Computed values

Compound; Symmetry; System; Method; Remark; Result
tetragonal Ba₂Ga₃Te₆O₁₆F₅; P4/mbm; -; r2SCAN shifted to the HSE06 gap; -; "direct absorption edge (α = 1 μm⁻¹) 4.79 eV; calculated absorption onset energy minus bandgap 0.03 eV; direct absorption edge (α = 10 μm⁻¹) 5.34 eV; direct absorption coefficient at 589 nm 0.00 per μm; limiting efficiency of a 0.5-micrometre-thick solar cell based on the direct absorption spectrum 0.0 %"
rhombohedral ordered In₀.₇₅Al₀.₂₅P₀.₇₅Sb₀.₂₅; R3m; -; PET-OMat-S (machine-learned potential); -; min. optical phonon freq. at Γ (imag. as negative) 36.55 cm^-1
triclinic C₄₅H₂₇EuO₆; P1; -; r2SCAN+rVV10; -; DOS at EF 0.13 per eV per atom
hexagonal Cs₂Mo₃O₉(SeO₃); P6₃; -; r²SCAN; -; "hole effective mass in the ab plane 42 m0; hole effective mass along the c axis 19 m0"
monoclinic Bi₃(Se₂O₅)(SeO₃)₃F; P2₁; -; r²SCAN; signs depend on the cell's orientation; "electronic contribution to the electro-optic coefficient r22 0.36 pm/V; electronic contribution to the electro-optic coefficient r61 0.28 pm/V; electronic contribution to the electro-optic coefficient r52 -0.03 pm/V; electronic contribution to the electro-optic coefficient r12 0.29 pm/V; electronic contribution to the electro-optic coefficient r32 0.24 pm/V; electronic contribution to the electro-optic coefficient r43 0.24 pm/V"
Ta₆Fe₇ mu phase; -; (0001) slab, 3 Fe termination above Ta and, on the other side, Ta termination above Fe; r²SCAN; -; "mean specific surface energy 2.90 J/m²; average isotropic surface stress (positive = tensile) 1.8 N/m"
orthorhombic Sb(SO₄)F₃; P2₁2₁2₁; -; r2SCAN+rVV10; -; "average QTAIM atomic volume of Sb 8.5 Å³; average QTAIM atomic volume of S 3.6 Å³; average QTAIM atomic volume of O 14.8 Å³; average QTAIM atomic volume of F 15.6 Å³"
RaSb2F12; C2; -; r2SCAN+rVV10; -; "ΔE_hull 0.0 meV per atom; atomisation energy per atom 4.09 eV/atom; density ρ 4.90 g/cm³; energy of formation including the spin-orbit interaction -2.892 eV/atom"
hexagonal Sc₃Ir₂In₄; P6̄; -; r²SCAN; -; B 92.0 GPa
polar orthorhombic HfO₂; Pca2₁; substitutional Y impurity at the Hf site neighboring a substitutional Al impurity at the Hf site; r²SCAN; -; E(0/2-) - E_VBM 0.60 eV
a-(Y₂O₃)₀.₃₇(SiO₂)₀.₃₇(TiO₂)₀.₁₆₄(HfO₂)₀.₀₉₆; -; -; r2SCAN+rVV10; "a learned potential made the glass; this method failed its lab check; its conductivities tend to be low"; "Allen-Feldman thermal conductivity at room temperature 0.800 W/mK; 300 K thermal diffusivity 0.348 mm²/s"
monoclinic Mg₂Cu₃Ge₂; C2/m; -; r²SCAN; -; "occupation n_3d per Cu atom 9.8; occupied Cu 3d band centre relative to EF -3.60 eV; occupation n_4s per Ge atom 1.7; occupied Ge 4s band centre relative to EF -9.01 eV; occupation n_4p per Ge atom 3.8; occupied Ge 4p band centre relative to EF -3.61 eV"
amorphous Zr₅₁Ta₁₉Cu₁₀P₂₀ alloy (at.%); -; -; r²SCAN; "a learned potential made the glass; this method failed its lab check"; "total thermal conductivity (T = 100 K) 1.65 W/mK; total thermal conductivity (T = 150 K) 2.35 W/mK; total thermal conductivity (T = 200 K) 3.01 W/mK; total thermal conductivity (T = 250 K) 3.67 W/mK; total thermal conductivity (T = 400 K) 5.66 W/mK; total thermal conductivity (T = 500 K) 7.01 W/mK"
AuZrF6; P-1; -; r2SCAN+rVV10; -; "mean-field critical temperature 21 K; Weiss temperature -21 K; magnon bandwidth W 11 meV; maximum magnon velocity 12 km s⁻¹; velocity of the slowest spin waves 0.79 km s⁻¹"
orthorhombic ordered KI₀.₂₅Cl₀.₇₅; Cmmm; -; r2SCAN+rVV10; -; average volume per atom 33 Å³ per atom
ErPdAl; Pnma; -; r²SCAN; -; "shear modulus 36.6 GPa; E-modulus 98.8 GPa; negative ratio of transverse to axial strain 0.35; density ρ 8.65 g/cm³; B 108 GPa; universal elastic anisotropy (AU) 0.72"